SCAN gives monoclinic KVSe2O8 (C2/m) (lattice parameters set to KVS2O8 values) a largest atomic spin magnetic moment of 1.794 μ_B.
HLE17 gives FeGeO3 (Pmma) (on the lattice of CuGeO3) a largest atomic spin magnetic moment of 3.622 μ_B.
mTASK gives monoclinic CaCdVO4 (Cm) a largest atomic spin magnetic moment of 1.159 μ_B.
r2SCAN+rVV10 predicts that trigonal BaV2CoO8 (P-3) has a largest atomic spin magnetic moment of 3.277 μ_B.
HISS predicts that tetragonal NiAsO4(110) surface (I4_1md) (slab thickness = 13.2 Å) has a largest atomic spin magnetic moment of 1.132 μ_B.
rVV10 predicts that triclinic C10H14FeN4O12 (P-1) (under 2 GPa pressure) (remark: doubtful: two programs disagree under rVV10) has a largest atomic spin magnetic moment of 3.526 μ_B.
hybrid DFT (HSE06) predicts that rutile vanadium dioxide (under +4.5% shear between [001] and [100]) (remark: doubtful: the cells may be in different spin or electronic states, so their differences needn't come from the stated change) has a largest atomic spin magnetic moment of 0.897 μ_B and an energy difference ΔE with respect to the unstrained lattice of -23.58 meV/atom.
DFT (r2SCAN) gives copper-site chromium (Cr_Cu) (site 1 of 2) in triclinic CuPtF6 (P-1) (1/6 substitution) (remark: doubtful) a largest atomic spin magnetic moment of 2.535 μ_B.
DFT (LDA) predicts that monoclinic Ti4CrWAl2Ga2 (Pm) (periodic 4/4 multilayer) (remark: doubtful: differences from other cells or methods may come from unequal k-meshes, smearings or other settings) has a largest atomic spin magnetic moment of 2.632 μ_B.
hybrid DFT (HSE06) predicts that trigonal RaIrPtO6 (P312) (remark: doubtful: the run may have ended in a false, metastable or unconverged electronic or spin state) has a largest atomic spin magnetic moment of 0.724 μ_B.
HSE12 gives hexagonal AuCuFe2O4 (P-6m2) a largest atomic spin magnetic moment of 4.256 μ_B.
LAK predicts that cubic TiF3Cl (Pm-3m) has a largest atomic spin magnetic moment of 0.437 μ_B.
ωB97X predicts that ilmenite-type MnNiO3 (R-3) (ε_biax = -3% in the (0001) plane) has a largest atomic spin magnetic moment of 2.797 μ_B. Experiment gives unstrained MnNiO3 (R-3) an ordered moment of 2.2 μB (for Mn, neutron diffraction).
PBEsol+SOC predicts that the (10-10) face of trigonal CoSb2O6 (cobalt antimonate) (P-31m) (slab thickness = 9.0 Å) (remark: not the ground state) has a largest atomic spin magnetic moment of 2.610 μ_B and a maximum absolute local orbital moment of 0.216 μ_B.
vdW-DF2 gives CsRb2IrO4 (I-4m2) a largest atomic spin magnetic moment of 0.933 μ_B.
DFT (r2SCAN) predicts that tetragonal VTiTaO6 (P4_2nm) has a largest atomic spin magnetic moment of 1.580 μ_B.
DFT (PBEsol) gives hexagonal Sc2Co3Al(10-10) surface (P6_3/mmc) (slab thickness = 13.0 Å) a largest atomic spin magnetic moment of 0.840 μ_B.
hybrid DFT (HSE06) predicts that ZnRhF6 (R-3) (+2.4% biaxial strain in the (0001) plane, other dimensions held) has a largest atomic spin magnetic moment of 0.797 μ_B.
B3PW91 gives triclinic CuS2O7 (P-1) a largest atomic spin magnetic moment of 0.797 μ_B.